Computed values

We ran r²SCAN on ZrNi2Al5 in No. 139 and found that its 50 K vibrational entropy is 7.2 J/(mol K), its 100 K vibrational entropy is 41.6 J/(mol K), its 200 K vibrational entropy is 125.6 J/(mol K), its 298 K vibrational entropy is 192.0 J/(mol K), its 600 K vibrational entropy is 322.4 J/(mol K) and its 1000 K vibrational entropy is 422.4 J/(mol K).
When SrMg2S3 in P-3m1 is calculated with r²SCAN, the heat capacity at 50 K and constant volume is 27.0 J/(mol K), the heat capacity at 100 K and constant volume is 81.0 J/(mol K), the heat capacity at 200 K and constant volume is 125.4 J/(mol K), the heat capacity at 298 K and constant volume is 138.0 J/(mol K), the heat capacity at 600 K and constant volume is 146.4 J/(mol K) and the heat capacity at 1000 K and constant volume is 148.8 J/(mol K).
When CsPrS2 in No. 166 is calculated with r2SCAN+rVV10, the heat capacity at 50 K and constant volume is 38.4 J/(mol K), the heat capacity at 100 K and constant volume is 68.8 J/(mol K), the heat capacity at 200 K and constant volume is 89.6 J/(mol K), the heat capacity at 298 K and constant volume is 94.8 J/(mol K), the heat capacity at 600 K and constant volume is 98.4 J/(mol K) and the heat capacity at 1000 K and constant volume is 99.2 J/(mol K).
When YAuSi in No. 71 is calculated with r²SCAN, the energy above the convex hull is 28 meV atom⁻¹, the cohesive energy is 4.96 eV per atom, the density of states at the Fermi energy is 0.37 per eV per atom, the bare linear specific-heat coefficient γ_b is 2.64 mJ/(mol K²), the calculated density is 8.44 g cm⁻³ and the SOC-corrected formation energy is -0.919 eV per atom.
When SrCaIr2 in No. 38 is calculated with r²SCAN, the energy above the convex hull is 72 meV atom⁻¹, the cohesive energy is 4.88 eV per atom, the density of states at the Fermi energy is 0.44 per eV per atom, the bare linear specific-heat coefficient γ_b is 4.20 mJ/(mol K²), the calculated density is 8.07 g cm⁻³ and the SOC-corrected formation energy is -0.336 eV per atom.
We ran r2SCAN+rVV10 on Mn3Sb4(N2H4)2(OH)2S8 in No. 2 and found that its 50 K vibrational entropy is 81 J/(mol K), its 100 K vibrational entropy is 223 J/(mol K), its 200 K vibrational entropy is 474 J/(mol K), its 298 K vibrational entropy is 660 J/(mol K), its 600 K vibrational entropy is 1048 J/(mol K) and its 1000 K vibrational entropy is 1373 J/(mol K).
When TiNb5 in Cmmm is calculated with r²SCAN, the energy above the convex hull is 26 meV atom⁻¹, the cohesive energy is 6.11 eV per atom, the density of states at the Fermi energy is 1.63 per eV per atom, the bare linear specific-heat coefficient γ_b is 23.10 mJ/(mol K²) and the calculated density is 7.94 g cm⁻³.
We ran r²SCAN on ZrTaC in No. 12 and found that its energy above the convex hull is 69 meV atom⁻¹, its cohesive energy is 7.74 eV per atom, its density of states at the Fermi energy is 0.58 per eV per atom, its bare linear specific-heat coefficient γ_b is 4.11 mJ/(mol K²), its calculated density is 10.23 g cm⁻³ and its SOC-corrected formation energy is -0.662 eV per atom.
When Rb3PaPu2Se6 in C2/m is calculated with r2SCAN+rVV10, the energy above the convex hull is 0.0 meV atom⁻¹, the cohesive energy is 4.50 eV per atom, the density of states at the Fermi energy is 0.80 per eV per atom, the bare linear specific-heat coefficient γ_b is 22.6 mJ/(mol K²), the calculated density is 6.30 g cm⁻³ and the SOC-corrected formation energy is -1.730 eV per atom.
We ran r2SCAN, harmonic on Ti6ON2 in No. 162 and found that its r²SCAN-calculated S_vib at 298 K is 162.0 J/(mol K), its maximum Γ-point phonon frequency ω_max (r²SCAN, no non-analytic term correction) is 577 1/cm, its phonon ω_min (r2SCAN, negative if imaginary, else 0) is 0 1/cm, its lowest Γ-point optical phonon frequency (r2SCAN, negative if imaginary) is 193 1/cm, its first moment of the normalized r2SCAN phonon density of states is 335 1/cm and its ZPVE (r²SCAN) is 62.3 meV atom⁻¹.
We ran r²SCAN on LaNb2N3 in No. 71 and found that its energy above the convex hull is 23 meV atom⁻¹, its cohesive energy is 6.60 eV per atom, its density of states at the Fermi energy is 0.39 per eV per atom, its bare linear specific-heat coefficient γ_b is 5.58 mJ/(mol K²) and its calculated density is 7.71 g cm⁻³.
We ran r²SCAN on Ta3Co in No. 223 and found that its energy above the convex hull is 95 meV atom⁻¹, its cohesive energy is 7.19 eV per atom, its density of states at the Fermi energy is 0.50 per eV per atom, its bare linear specific-heat coefficient γ_b is 4.68 mJ/(mol K²), its calculated density is 15.45 g cm⁻³ and its SOC-corrected formation energy is -0.041 eV per atom.